Computed values

Task: estimate the r2SCAN+rVV10 result for Hg3SiS2F6 (No. 164).
Answer: dE_g/dP 4.8 meV/GPa, theoretical band-gap deformation potential dE_g/d ln V -0.14 eV, theoretical slope of the minimum direct gap vs. ln(V/V0) -1.81 eV and bulk modulus 30.1 GPa